Compound & Space group & Theory & Remark & Mixing enthalpy with respect to R$\bar{3}$m Ti$_4$Mo$_3$ and R$\bar{3}$m Hf$_4$Mo$_3$ [meV per atom] \\
\hline
Hf$_5$Ti$_3$Mo$_6$ & Pm, #6 & HISS & doubtful: it includes the strain energy of another functional's geometry & 12.96 \\